DFT results

crystal & symmetry & theory & electron effective mass for density of states calculations [m_0] & effective density of states in the conduction band at 300 K [per cm³] & energy of the next same-spin conduction band above the lowest conduction band [eV] & m$_{h}$ [m_0] & hole DOS mass m$_{dh}$ [m_0] & valence band effective density of states N$_{v}$ at 300 K [per cm³] \\
\hline
monoclinic CsNaRuCl$_{6}$ & C2, No. 5 & r2SCAN+rVV10 & 18 & 1.9e+21 & 0.00 & 9.1 & 7.9 & 5.6e+20 \\